Calculated properties

| crystal | symmetry | theory | formation energy relative to the convex hull [meV/atom] | cohesive energy per atom [eV atom⁻¹] | DOS at the Fermi level [per eV per atom] | bare Sommerfeld coefficient [mJ/(mol K²)] | theoretical density [g/cm^3] |
|---|---|---|---|---|---|---|---|
| monoclinic Sc6GaAs2Se3 | C2/m | DFT-r2SCAN | 34 | 4.94 | 0.29 | 8.3 | 4.87 |